compound	symmetry	functional	total spin moment per formula unit [μB]
Rb<sub>2</sub>SiF<sub>6</sub> (rubidium silicofluoride)	Fm-3m	r2SCAN+rVV10	0.00
As2 Sr1 Zn2	P-3m1	HSE06	0.00
B2 Co2 Ta1	C2/m	r2SCAN	0.00
H2 Mo1 O4 W1	P-1	r2SCAN+U	0.00
Cu3 Ge1 Li5 O12 Ti3	P-1	r2SCAN+U	0.00
Ge1 In2 Se5	Pnma	r2SCAN+rVV10	0.00
F6 Hg1 Li1 Rb1	P312	r2SCAN	2.00
WFe4Al2Si	P4/mmm	r2SCAN	0.00